Calculations on holes in the valence band of triclinic Tl2SiSe3 (space group P-1, triclinic) with HSE06 with spin–orbit coupling yield a Seebeck coefficient at 600 K and a carrier concentration of 1e+18 cm⁻³ of 638 uV/K, a Seebeck coefficient at 600 K and a carrier concentration of 1e+19 cm⁻³ of 441 uV/K, a Seebeck coefficient at 600 K and a carrier concentration of 1e+20 cm⁻³ of 249 uV/K and a Seebeck coefficient at 600 K and a carrier concentration of 1e+21 cm⁻³ of 91 uV/K. With r²SCAN, we obtain for monoclinic strontium iridium oxide SrIrO3 (space group C2/c, monoclinic) an unscreened free-electron (Drude) plasma energy of 2.25 eV, a smallest principal Drude plasma energy ħω_p of 2.09 eV, a first (lowest) plasmon energy of 1.10 eV, a width Δ(ħω) of the transparency band above the plasmon of 0.00 eV, a solar absorptance of an opaque sample of 66 % and a daylight transmittance of a 10 nm film of 48 %. With LAK, we obtain for orthorhombic Ta-Al-Ga compound Ta4AlGa (space group Cmmm, orthorhombic) a formation energy of -0.16 eV/atom. With r2SCAN+rVV10 with HSE06 band edges, we obtain for a bcc Mo(100) contact on cubic RbCaF3(100) (remark: this method failed a lab check: a barrier's change between two metals on one substrate) a Schottky barrier to the conduction band of 1.84 eV and a Schottky barrier to the valence band of 6.88 eV. With r2SCAN shifted to the HSE06 gap, we obtain for orthorhombic strontium sulfite (SrSO3) (space group Pnma, orthorhombic) a direct optical absorption onset E_onset at 1 μm⁻¹ of 6.26 eV, a computed E_onset − E_g of 0.02 eV, a direct optical absorption onset E_onset at 10 μm⁻¹ of 6.41 eV, an absorption coefficient at 589 nm from direct transitions of 0.00 per μm and an ideal PCE at 0.5 μm absorber thickness (direct transitions only) of 0.0 %. With r²SCAN, we obtain for SrRhCd2 (space group Cmcm) a hyperbolic bandwidth of 0.00 eV and an absorptive part ε_2 of the interband dielectric function averaged from 800 to 2500 nm of 35. With HSE06 with spin–orbit coupling, we obtain for orthorhombic strontium arsenide Sr5As4 (space group Cmce, orthorhombic) a thermoelectric power of the undoped crystal at 600 K with density-of-states scattering of 605 uV/K and a thermoelectric power of the undoped crystal at 900 K with density-of-states scattering of 382 uV/K. With SCAN+rVV10, we obtain for the rhombohedral sodium lithium strontium phosphide Na2Li2SrP2(11-20) surface (space group R-3m, rhombohedral) (4.4 Å thick film) a surface EA of 2.19 eV. Calculations on orthorhombic strontium calcium tin nitride Sr6CaSn3N2 (space group Cmmm, orthorhombic) with r²SCAN yield a plasma frequency of 1.45 eV, a root-mean-square Fermi velocity of 4.80 ×10⁵ m/s, a bulk resistivity × electron mean free path of 117 ×10⁻¹⁶ Ω m², a smallest principal plasma frequency of 0.54 eV, a maximum Drude plasma frequency of 1.96 eV and a product of bulk resistivity and mean free path (ρ_0λ) along the optimal axis of 65.1 ×10⁻¹⁶ Ω m². Calculations on scheelite-type barium tungstate with Boltzmann equation in r2SCAN yield a coherence fraction κ_C/(κ_P + κ_C) at 300 K from r2SCAN BTE calculations of 9.00 %, a max-to-min anisotropy ratio of the phonon thermal conductivity at 300 K from r²SCAN BTE calculations of 1.19, a smallest eigenvalue of the κ_L tensor at 300 K (r2SCAN-BTE) of 2.23 W/(m·K), a ⟨Γ/ω⟩ (phonon BTE, r2SCAN, 300 K) of 2.40 % and a mean phonon thermal conductivity at 300 K calculated with the r2SCAN functional of 2.5 W/(m·K). Measurements on it find a thermal conductivity of 3 W/(m K) (tetragonal). Calculations on Ca2Rh3Ge (space group R-3m) with r²SCAN yield a modulus of elasticity in shear of 52 GPa and a Young modulus of 137 GPa. With r2SCAN+U, we obtain for monoclinic rubidium molybdenum fluoride Rb3MoF7 (space group Cm, monoclinic) an E_VBM − E_VBM(opposite spin) of 1.81 eV and a CBM offset between the two spin channels of 0.38 eV. Calculations on tetragonal magnesium rhodium cobalt carbide MgRhCo2C (space group P4/mmm, tetragonal) with PBEsol+DMFT yield a max. long-lived d moment (PM state) of 0.479 Bohr magnetons, a largest equal-time local magnetic moment of any d shell of 1.461 Bohr magnetons and a quasiparticle mass renormalization of 2.105. With PET-OMat-S (machine-learned potential), we obtain for tetragonal Al-Hf-Bi compound AlHfBi (space group P4/nmm, tetragonal) (remark: without LO-TO splitting) a top zone-centre optical mode of 258 1/cm. With r²SCAN, we obtain for monoclinic nickel iron selenide NiFeSe4 (space group P21/c, monoclinic) a root mean square displacement (RMSD) of Se along the crystallographic a axis at 298 K of 0.067 angstrom, a u_rms(Se) along b at 298 K of 0.066 angstrom and an rms displacement of Se along c at 298 K of 0.066 angstrom. Calculations on the rock-salt lead(II) telluride(111) surface (top layer a half-occupied layer of Pb, then Te, from the bulk band edges) with r2SCAN+rVV10 yield a surface ionization potential (IP) of 4.26 eV. Measurements on PbTe (Fm-3m) find a surface ionisation energy of 4.9 eV (photoemission threshold). Calculations on tetragonal zirconium palladium bismuth antimonide Zr3Pd4Bi2Sb2 (space group I-42m, tetragonal) with r2SCAN with spin–orbit coupling yield a Δ_SO of 0.19 eV, a spin splitting ΔE_VB of 9 meV, a VB spin-splitting coefficient α of 0.17 eV Å, a conduction band spin-splitting energy of 4 meV and a SOC-induced spin-splitting parameter α (conduction band) of 0.14 eV Å. Calculations on orthorhombic Nb-W-Fe compound Nb6W5Fe (space group Immm, orthorhombic) with r²SCAN yield a plasma frequency of 4.89 eV, a root-mean-square Fermi velocity of 5.30 ×10⁵ m/s, a bulk resistivity × electron mean free path of 11.9 ×10⁻¹⁶ Ω m², a smallest principal plasma frequency of 4.46 eV, a maximum Drude plasma frequency of 5.51 eV and a product of bulk resistivity and mean free path (ρ_0λ) along the optimal axis of 9.78 ×10⁻¹⁶ Ω m². Calculations on monoclinic CsAuPSeS2 (space group C2/m, monoclinic) with r2SCAN+rVV10 yield a hole effective mass at 19 degrees from the crystallographic a direction of 0.75 m₀, a hole effective mass along [010] of 1.3 m₀ and a hole mass 19° off the ab-plane normal of 2.7 m₀. Calculations on (NH4)3MgZn4Ga2F15 (space group C2) with HSEsol yield a formation energy of -1.75 eV/atom. Calculations on Ga4Al2BP7 (space group R3m) with r²SCAN yield an a of 3.779 angstrom and a c lattice constant of 65.05 angstrom. With rev-vdW-DF2, we obtain for orthorhombic Tm-Au compound TmAu3 (space group Pmmn, orthorhombic) a formation energy of -0.77 eV/atom. Calculations on triclinic CuNi2TeO6 (space group P1, triclinic) with r2SCAN+U yield a μ_Cu of 0.72 Bohr magnetons. Calculations on Rb2Cu4Cm4S9 (space group C2/m) with r²SCAN yield an energy above hull (E_hull) of 9 meV per atom, an energy of cohesion of 4.66 eV/atom, a crystal density of 6.58 g cm⁻³, a net magnetic moment of 0.00 μB per formula unit and a ΔE_f with SOC of -1.552 eV/atom. With LDA, we obtain for rhombohedral sodium hafnium iodide Na2HfI6 (space group R-3, rhombohedral) (remark: doubtful: it includes the strain energy of another functional's geometry) a formation energy of -1.40 eV/atom. Calculations on orthorhombic Co-Ni-Ir compound Co2Ni5Ir (space group Immm, orthorhombic) with r²SCAN yield a formation energy of 0.07 eV/atom. With r²SCAN, we obtain for rock-salt YSe (space group Fm-3m) an average net Bader charge per Y atom of 1.68 e and an average net Bader charge per Se atom of -1.68 e. Calculations on BiCuO2 (space group P21/m) with r2SCAN with spin–orbit coupling (remark: The undoped crystal's own electrons and holes change the coefficient by 10 μV/K or more up to 10¹⁹ per cm³ at 900 K, and the second set's often at heavier doping and lower temperature too. Those values, of which some even have their sign reversed, hang on the gap, and on giving electrons and holes the same relaxation time. r2SCAN usually makes a gap too narrow. HSE06 gives these bands a gap of 1.75 eV) yield a σ/τ (undoped, best-conducting axis, 600 K) of 0.0012 ×10¹⁸ per Ω m s, a σ/τ (undoped, best-conducting axis, 900 K) of 0.046 ×10¹⁸ per Ω m s, a σ_2/τ (undoped, 600 K) of 0.00098 ×10¹⁸ per Ω m s, a σ_2/τ (undoped, 900 K) of 0.039 ×10¹⁸ per Ω m s, an electrical conductivity divided by relaxation time (undoped, third-best conducting axis, 600 K) of 0.00068 ×10¹⁸ per Ω m s and an electrical conductivity divided by relaxation time (undoped, third-best conducting axis, 900 K) of 0.026 ×10¹⁸ per Ω m s. With rVV10, we obtain for triclinic H2AlBr5 (space group P1, triclinic) a formation energy of -0.87 eV/atom. Calculations on holes in the valence band of orthorhombic lead titanium oxide Pb3TiO6 (space group Cmc21, orthorhombic) with r2SCAN with spin–orbit coupling (remark: The undoped crystal's own electrons and holes change the coefficient by 10 μV/K or more up to 10¹⁸ per cm³ at 900 K, and the second set's often at heavier doping and lower temperature too. Those values hang on the gap, and on giving electrons and holes the same relaxation time. r2SCAN usually makes a gap too narrow. HSE06 gives these bands a gap of 1.93 eV) yield a Seebeck coefficient at 300 K and a carrier concentration of 1e+18 cm⁻³ of 648 uV/K, a Seebeck coefficient at 300 K and a carrier concentration of 1e+19 cm⁻³ of 450 uV/K, a Seebeck coefficient at 300 K and a carrier concentration of 1e+20 cm⁻³ of 252 uV/K and a Seebeck coefficient at 300 K and a carrier concentration of 1e+21 cm⁻³ of 69 uV/K. Calculations on rutile RuO2(100) deposited on bcc W(111), fit 4 with r2SCAN+rVV10 yield a work of separation of 4.48 J/m^2, a shortest interatomic distance across the interface of 1.90 angstrom and a work function difference (RuO2 minus W) of 1.55 eV. Calculations on ZrAuZn (space group P-62m) with r²SCAN yield a minimum Au–Zn interatomic distance of 2.65 angstrom and a minimum Zr–Au interatomic distance of 2.86 angstrom.